revTPSS gives wurtzite indium antimonide a conventional cell volume of 140.2 Å³, a number of formula units Z of 2 and a volume per atom of 35.06 Å³.

r2SCAN gives Li2Cd2O3 (lithium cadmium oxide) (space group C2/m, #12) a conventional cell volume (14 atoms) of 165.2 Å³.

PBEsol predicts that TiNbGaAl (space group Pmmm) has a conventional cell volume of 62.78 Å³ and a number of formula units Z of 1.

PBEsol gives Y2NiGe3 (yttrium nickel germanide) (space group P6/mmm, #191) a conventional cell volume (12 atoms) of 228.9 Å³.

r2SCAN gives barium hexafluorotitanate (space group R-3m, #166) a conventional cell volume (hexagonal axes, 24 atoms) of 342.2 Å³.

LDA predicts that Tl2Ga2Se3Te (space group P3m1, #156) has a conventional cell volume (8 atoms) of 221.3 Å³.

WC predicts that AgCu2PSe4 (space group I-42m) has a conventional cell volume (Z = 2) of 342.0 Å³ and a volume per atom of 21.37 Å³.

PBE predicts that ZrNb4C2N3 (space group R3m, #160) has a conventional cell volume (hexagonal axes, 30 atoms) of 342.6 Å³.